| Formula | Symmetry | System | Functional | Result | observed |
|---|---|---|---|---|---|
| Sb4N3F3 | C2/m | - | SevenNet-0 (machine-learned potential) | lowest optical-branch frequency at the BZ center (negative for an imaginary mode) -220.4 cm-1 | - |
| TaTiSi | P3m1 | - | PET-OMAD-S (machine-learned potential) | lowest optical-branch frequency at the BZ center (negative for an imaginary mode) 145.9 cm-1 | - |
| hafnium zirconium sulfide Hf2ZrS6 | R-3 | - | vdW-DF-cx | lowest optical-branch frequency at the BZ center (negative for an imaginary mode) 55.13 cm-1 | - |
| SrMgHfPbO6 | Pmm2 | - | SevenNet-0+D3(BJ) (machine-learned potential) | lowest optical-branch frequency at the BZ center (negative for an imaginary mode) -103.3 cm-1 | - |
| CrB-type CaSi | - | - | DFT-r2SCAN | lowest optical-branch frequency at the BZ center (negative for an imaginary mode) 150.3 cm-1; electron-phonon coupling constant λ 0.245; conduction-electron mean free path at 300 K 9.456 nm | - |
| sodium zinc nitride NaZnN | F-43m | - | DFT-PBEsol | lowest optical-branch frequency at the BZ center (negative for an imaginary mode) 225.2 cm-1 | - |
| LuPd3 | Pm-3m | - | DFT (LDA) | lowest optical-branch frequency at the BZ center (negative for an imaginary mode) 120.7 cm-1 | - |
| AuCu3-type LaPd3 | - | ε_biax = -3.6% in the (001) plane, all other strains zero | DFT-PBEsol | lowest optical-branch frequency at the BZ center (negative for an imaginary mode) 114.6 cm-1; phonon-limited basal-plane resistivity at 300 K 5.835 micro-ohm cm; c-axis resistivity due to electron-phonon scattering at 300 K 5.870 micro-ohm cm; electron-phonon coupling constant λ 0.104; conduction-electron mean free path at 300 K 31.90 nm | - |
| scandium indium nitride ScInN2 | P-4m2 | - | DFT-PBEsol | lowest optical-branch frequency at the BZ center (negative for an imaginary mode) 159.7 cm-1; average high-frequency dielectric constant 6.874; directionally averaged long-wavelength refractive index 2.622 | - |
| α-CoSO4 | - | at 3 GPa | DFT-PBE | lowest optical-branch frequency at the BZ center (negative for an imaginary mode) 108.5 cm-1 | - |
| GeCoSi | F-43m | - | DFT-PBEsol | lowest optical-branch frequency at the BZ center (negative for an imaginary mode) 240.1 cm-1 | - |
| scandium aluminum gallium nitride ScAlGaN3 | P3m1 | - | DFT-PBEsol | lowest optical-branch frequency at the BZ center (negative for an imaginary mode) 136.4 cm-1; average high-frequency dielectric constant 7.976; directionally averaged long-wavelength refractive index 2.824 | - |
| tungsten aluminum nitride W2AlN | P63/mmc | - | DFT-r2SCAN | lowest optical-branch frequency at the BZ center (negative for an imaginary mode) 13.02 cm-1 | - |
| B1 NaF | - | uniaxial [111] strain of +2% | DFT-PBEsol | lowest optical-branch frequency at the BZ center (negative for an imaginary mode) 235.4 cm-1 | - |
| MgZn3S2Se2 | P3m1 | uniaxial [0001] strain of -0.75% | DFT-PBE | lowest optical-branch frequency at the BZ center (negative for an imaginary mode) 44.09 cm-1 | - |
| indium vanadium carbide InVC2 | P63mc | - | DFT-PBE | lowest optical-branch frequency at the BZ center (negative for an imaginary mode) 55.38 cm-1 | - |
| rhodium sulfide RhS2 | P42/mnm | - | DFT-PBEsol | lowest optical-branch frequency at the BZ center (negative for an imaginary mode) -145.5 cm-1 | - |
| rutile SnO2 | - | -3% (001) biaxial strain | MACE-MPA-0+D3(BJ) (machine-learned potential) | lowest optical-branch frequency at the BZ center (negative for an imaginary mode) 56.22 cm-1 | - |
| InBN2 | P-4m2 | -3% (001) biaxial strain | DFT-PBEsol | lowest optical-branch frequency at the BZ center (negative for an imaginary mode) 238.4 cm-1 | - |
| intermetallic LiAu5 | F-43m | - | DFT-PBEsol | lowest optical-branch frequency at the BZ center (negative for an imaginary mode) -32.41 cm-1 | - |
| gallium nitride GaN | - | - | DFT-PBEsol | lowest optical-branch frequency at the BZ center (negative for an imaginary mode) 136.1 cm-1; average high-frequency dielectric constant 5.852; directionally averaged long-wavelength refractive index 2.419 | electronic permittivity 5.35, refractive index 2.33 (hexagonal, at 1240 nm, at 1 eV) |
| titanium ruthenium platinum silicide TiRuPtSi2 | I-4m2 | - | DFT-PBEsol | lowest optical-branch frequency at the BZ center (negative for an imaginary mode) 85.46 cm-1 | - |
| InAl2N2As | I-4m2 | - | PET-OMat-S (machine-learned potential) | lowest optical-branch frequency at the BZ center (negative for an imaginary mode) 122.7 cm-1 | - |
| Cu2O | Pn-3m | +1.5% uniaxial strain along [001] | DFT-PBEsol | lowest optical-branch frequency at the BZ center (negative for an imaginary mode) 64.62 cm-1 | - |